First-principles data

## Nb4Mn3Fe (Im-3m)
DFT (r2SCAN) results
volume of the unit cell (Z = 2): 228.2 Å³
volume per atom: 14.26 Å³

## NaCl-type silver(I) chloride
DFT-PBEsol results
volume of the unit cell (8 atoms): 161.4 Å³
volume per atom: 20.18 Å³

## AlBNP (P-6m2)
PBE+D3(BJ) results
volume of the unit cell: 56.04 Å³
number of atoms in the cell: 4

## rhombohedral In5Al3N4Sb4 (R3m)
HSE03 results
volume of the unit cell (hexagonal axes): 1000 Å³
number of formula units Z: 3